DFT results

According to r2SCAN+U, Cd2FeNpO6 [#2] has a formation energy of -2.1 eV per atom. According to RPA@r2SCAN, VAlO2 [#166] (remark: doubtful: the cells may be in different spin or electronic states, so their differences needn't come from the stated change) has a formation energy of -2.1 eV per atom. At the r2SCAN+rVV10 level, BaCaPtAl [#160] shows a volume of 33 Å³ per atom. According to r2SCAN+rVV10, BaTiO3 (100) (P4mm) covered by Bi2O2S (011) (Pnnm) has a work of separation of 1.13 J/m², a shortest distance across of 1.89 Å and an interface dipole of -1.51 eV. At the r2SCAN+rVV10 level, Si2Te [#63] shows an exfoliation energy of 20.3 meV/Å², a depth of a free layer's highest filled level below the vacuum's of 4.15 eV, a net moment of a free layer of 0 μB per nm², a calculated excess of a free layer's band gap over the crystal's of 0.00 eV and a step in the vacuum level across a free layer of 0.00 eV. At the r2SCAN meta-GGA level, K2HfH6 [#189] shows a mean electron effective mass of 2.00 electron masses. According to r2SCAN meta-GGA, Pd4AuZn5 [#123] has a mean Bader charge (Pd) of -0.48 e, a mean Bader charge (Au) of -0.56 e and a mean Bader charge (Zn) of 0.49 e. At the HSE06 + spin-orbit coupling level, holes in IrPTe [#198] shows a Seebeck coefficient at 300 K (doping 1e+18 per cm³) of 512 μV/K, a Seebeck coefficient at 300 K (doping 1e+19 per cm³) of 316 μV/K, a Seebeck coefficient at 300 K (doping 1e+20 per cm³) of 141 μV/K and a Seebeck coefficient at 300 K (doping 1e+21 per cm³) of 48 μV/K. According to optB86b-vdW, Sc4TiNbIn6 [#139] has a density of states within about 0.4 eV of the Fermi level of 0.845 states/eV per atom and a largest spin moment on one atom of 0.000 μB. According to r2SCAN+D3(BJ), substitutional Cl on the S site (Cl_S) (site 2 of 6) in Mg3Cd4S6Se [#8] (1/12 substitution) (remark: doubtful: it includes the strain energy of another functional's geometry) has a substitution energy of 1.3 eV. According to HSE06 hybrid DFT, HfTiZr4Sn4 [#83] (in the HfTiZr4Ga4 lattice) has a calculated band gap of 0.0 eV. According to r2SCAN + spin-orbit coupling, CuNbF6 [#225] (remark: The undoped crystal's own electrons and holes change the coefficient by 10 μV/K or more up to 10¹⁹ per cm³ at 600 K and up to 10²⁰ at 900 K, and the second set's often at heavier doping and lower temperature too. Those values hang on the gap, and on giving electrons and holes the same relaxation time. r2SCAN usually makes a gap too narrow. HSE06 gives these bands a gap of 1.89 eV) has a undoped Seebeck coefficient with scattering by density of states (300 K) of 314 μV/K, a undoped Seebeck coefficient with scattering by density of states (600 K) of 414 μV/K and a undoped Seebeck coefficient with scattering by density of states (900 K) of 336 μV/K. At the r2SCAN meta-GGA level, GaHf4S8 [#166] shows an elastic constant (C11) of 125 GPa, an elastic constant (C12) of 22.6 GPa, an elastic constant (C13) of 2.9 GPa, an elastic constant (C33) of 20.0 GPa, an elastic constant (C44) of 10.4 GPa and an elastic constant (C14) of -3.2 GPa. According to r2SCAN meta-GGA, SrLaMn3Pd9Sb3P4 [#174] has a volume of 18 Å³ per atom. At the HSE06 hybrid DFT level, Mn migration by the interstitial mechanism in InGaAs2 [P-4m2] (ordered zinc-blende, charge +2, unpaired electrons: 5) shows a migration barrier (within the (0 0 1) plane) of 0.79 eV. According to r2SCAN+rVV10, CoRh [#62] has a formation energy of 0.0 eV per atom. According to r2SCAN+U+rVV10 shifted to the HSE06 gap, RbMnBr3 [#185] has a refractive index at 589 nm (across c) of 1.85 and a refractive index at 589 nm (along c) of 1.88. At the G0W0 with spin-orbit coupling level, HfGeO4 [#141] shows a calculated band gap of 7.0 eV. According to r2SCAN meta-GGA, Mg3Pt2Au [#123] has an interband ε2 (3 eV) of 7.4 and an interband ε2 (5 eV) of 3.9. According to r2SCAN meta-GGA, ZrNi2Ga on SiGe (100) has an interface energy of 0.43 J/m². At the r2SCAN with hybrid band edges level, the GaSb–Si0.8Ta0.2O2.1 interface (remark: a learned potential made the glass; this method failed its lab check) shows an electron barrier of 2.719 eV and a hole barrier of 5.01 eV. According to HISS, NiAuAgIn2 [#156] has a calculated band gap of 0.0 eV. According to r2SCAN+rVV10, LaCe3Se4 [#65] has a net magnetic moment of 0.0 μB per atom. At the r2SCAN + spin-orbit coupling level, Cd5OS4 [I-4m2] (remark: The undoped crystal's own electrons and holes change the coefficient by 10 μV/K or more up to 10¹⁸ per cm³ at 900 K, and the second set's often at heavier doping and lower temperature too. Those values hang on the gap, and on giving electrons and holes the same relaxation time. r2SCAN usually makes a gap too narrow) shows a undoped Seebeck coefficient with scattering by density of states (900 K) of -595 μV/K.